Calculated properties

LaRhPt<sub>2</sub> intermetallic [#166]
functional: r2SCAN meta-GGA
resistivity times mean free path along worst axis: 21.1 ×10⁻¹⁶ Ω m²

Y<sub>11</sub>Cu<sub>4</sub>Zn<sub>9</sub> intermetallic [#65]
functional: r2SCAN meta-GGA
resistivity times mean free path along worst axis: 60.3 ×10⁻¹⁶ Ω m²

BaScPt2Al [I-4m2]
functional: r2SCAN meta-GGA
resistivity times mean free path along worst axis: 22.5 ×10⁻¹⁶ Ω m²

Sr<sub>8</sub>Pd<sub>2</sub>Pt intermetallic [#12]
functional: r2SCAN meta-GGA
resistivity times mean free path along worst axis: 54.0 ×10⁻¹⁶ Ω m²

intermetallic TmNi2Al3 [P6/mmm, hexagonal]
functional: r2SCAN meta-GGA
resistivity times mean free path along worst axis: 19.5 ×10⁻¹⁶ Ω m²

barium silver gallium germanide Ba<sub>2</sub>Ag<sub>3</sub>GaGe<sub>4</sub> [#115]
functional: r2SCAN meta-GGA
resistivity times mean free path along worst axis: 43.5 ×10⁻¹⁶ Ω m²

Sc<sub>5</sub>Pt<sub>4</sub>Au intermetallic [#123]
functional: r2SCAN meta-GGA
resistivity times mean free path along worst axis: 13.3 ×10⁻¹⁶ Ω m²

Sr<sub>2</sub>MgGa<sub>3</sub> intermetallic [#69]
functional: r2SCAN meta-GGA
resistivity times mean free path along worst axis: 44.3 ×10⁻¹⁶ Ω m²

MgZr6O12 [R-3]
functional: r2SCAN meta-GGA
resistivity times mean free path along worst axis: 110 ×10⁻¹⁶ Ω m²
spin polarisation of current: 75 %

CaMg8Ni4 [I4/mmm]
functional: r2SCAN meta-GGA
resistivity times mean free path along worst axis: 19.3 ×10⁻¹⁶ Ω m²

Y<sub>2</sub>Au<sub>4</sub>Zn<sub>3</sub> intermetallic [#64]
functional: r2SCAN meta-GGA
resistivity times mean free path along worst axis: 20.9 ×10⁻¹⁶ Ω m²

SrAu<sub>4</sub>Al intermetallic [#63]
functional: r2SCAN meta-GGA
resistivity times mean free path along worst axis: 26.8 ×10⁻¹⁶ Ω m²